- Sr2GaSnTe5 [Cmc21]: r²SCAN+rVV10 average QTAIM charge of Sr 1.48 e, average QTAIM charge of Ga 0.67 e, average QTAIM charge of Sn 0.78 e, average QTAIM charge of Te -0.88 e
- CuSe2O5 [C2/c]: r²SCAN+rVV10 average QTAIM charge of Cu 1.26 e, average QTAIM charge of Se 2.12 e, average QTAIM charge of O -1.10 e
- Ra2EuSbO6 [Fm-3m]: r2SCAN average QTAIM charge of Ra 1.62 e, average QTAIM charge of Eu 2.06 e, average QTAIM charge of Sb 3.01 e, average QTAIM charge of O -1.38 e
- C11H16ClN3O6S2 [P-1]: r²SCAN+rVV10 average QTAIM charge of C 0.27 e, average QTAIM charge of H 0.18 e, average QTAIM charge of O -1.30 e, average QTAIM charge of N -1.38 e, average QTAIM charge of S 3.20 e, average QTAIM charge of Cl -0.21 e
- YMgPd6 [P4/mmm]: r2SCAN average QTAIM charge of Y 1.74 e, average QTAIM charge of Mg 1.61 e, average QTAIM charge of Pd -0.56 e
- C11H15CrN2O10 [C2/c]: r²SCAN+rVV10 average QTAIM charge of N -1.33 e, average QTAIM charge of H 0.27 e, average QTAIM charge of Cr 1.91 e, average QTAIM charge of C 0.83 e, average QTAIM charge of O -1.24 e
- In2TeSe2 [I41md]: r²SCAN+rVV10 average QTAIM charge of In 1.01 e, average QTAIM charge of Te -0.52 e, average QTAIM charge of Se -0.75 e
- Rb2KTlF6 [P21/c]: r2SCAN average QTAIM charge of Rb 0.91 e, average QTAIM charge of K 0.89 e, average QTAIM charge of Tl 1.91 e, average QTAIM charge of F -0.77 e
- BaCo4Sn6 [I-42m]: r2SCAN average QTAIM charge of Ba 1.09 e, average QTAIM charge of Co -0.36 e, average QTAIM charge of Sn 0.06 e
- ScNiRuGa [F-43m]: r2SCAN average QTAIM charge of Sc 1.50 e, average QTAIM charge of Ni -0.56 e, average QTAIM charge of Ru -1.05 e, average QTAIM charge of Ga 0.12 e
- Rb3Nb(O2)4 [I-42m]: r2SCAN average QTAIM charge of Rb 0.89 e, average QTAIM charge of Nb 2.76 e, average QTAIM charge of O -0.68 e
- La4BBr5 [C2/m]: r²SCAN+rVV10 average QTAIM charge of La 1.51 e, average QTAIM charge of B -2.19 e, average QTAIM charge of Br -0.77 e